Computed values

- monoclinic Ti4TaWAl6 in C2/m, no. 12: TM cell volume 377.6 Å³, number of atoms in the cell 24, volume per atom 15.73 Å³
- ScMn2Ge4 in I4/mmm: DFT (PBEsol) unit cell volume (14 atoms) 213.6 Å³
- CuAu-ordered AlGaN2 in P-4m2: PET-OMAD-S (machine-learned potential) unit-cell volume 43.71 Å³, number of formula units Z 1
- Al2Si2O5(OH)4 in P1: r2SCAN+D4 unit cell volume 162.4 Å³, number of formula units Z 1